Compound, Symmetry, Method, Remark, Result
TaSnSSe3, P3m1, HSE06+D3(BJ), -, unit cell volume (Z = 1) 128.9 Å³
CsLa2PS2, P-3m1, r2SCAN+rVV10, -, volume of the conventional unit cell (6 atoms) 184.5 Å³; volume per atom 30.75 Å³
N4OTi5, Immm, r2SCAN, -, unit cell volume (20 atoms) 190.6 Å³; volume per atom 9.530 Å³
As2Br3Mg6P, R32, PBEsol, -, volume of the unit cell (hexagonal axes) 906.2 Å³; number of atoms in the cell 36; volume per atom 25.17 Å³
TiPdGe, P63/mmc, r2SCAN+D3(BJ)+SOC, -, cell volume V (Z = 2) 89.91 Å³
GaNTi2, P4/nmm, r2SCAN, -, volume of the conventional unit cell 103.7 Å³; number of formula units Z 2
O6Pd2Zr, P-31m, r2SCAN, -, unit cell volume (9 atoms) 101.7 Å³
Ti2MoSi2, P4/mbm, PET-OMat-S (machine-learned potential), -, unit cell volume (10 atoms) 148.9 Å³
Cr2V, I4/mmm, HSE06, -, unit cell volume 69.86 Å³; number of formula units Z 2
LuScRu2, Fm-3m, r2SCAN, -, cell volume V 275.5 Å³; number of formula units Z 4
FeInMo2O8, P1, PBE+U, -, unit-cell volume (24 atoms) 288.0 Å³
cubic O3SrTi, Pm-3m, PBE, -, unit cell volume 61.28 Å³; number of formula units Z 1
AsIn2P, P-4m2, GFN1-xTB (tight binding), -, volume of the conventional unit cell 109.0 Å³; number of formula units Z 1
Ge6La3Ni, Cmcm, PBE, -, conventional cell volume 913.2 Å³; number of formula units Z 4
GaIn2S4, P3m1, vdW-DF-C09, -, unit cell volume (Z = 1) 168.9 Å³
Au2Ba, Cmmm, BLYP, -, cell volume V (6 atoms) 188.3 Å³
La2MnO4, I4/mmm, r2SCAN, -, volume of the conventional unit cell (14 atoms) 196.7 Å³; volume per atom 14.05 Å³
FePt2, P-62m, r2SCAN, -, cell volume (9 atoms) 130.0 Å³
B2CNi2Sr, I4/mmm, r2SCAN, -, unit-cell volume 138.6 Å³; number of formula units Z 2
Ga3GeTi4Y4, I4mm, HSE03, doubtful, volume of the unit cell (24 atoms) 520.5 Å³; volume per atom 21.69 Å³
Mg3Tm, Pm-3m, PBEsol, -, volume of the unit cell 101.8 Å³; number of formula units Z 1
BaLu2O4, Pnma, r2SCAN0, -, cell volume V 412.4 Å³; number of formula units Z 4
CuAu-ordered GaInP2, P-4m2, PBEsol, -, unit cell volume 90.65 Å³; number of formula units Z 1
C2SiTa, P3m1, PET-OMat-S (machine-learned potential), -, volume of the conventional unit cell 248.3 Å³; number of atoms in the cell 20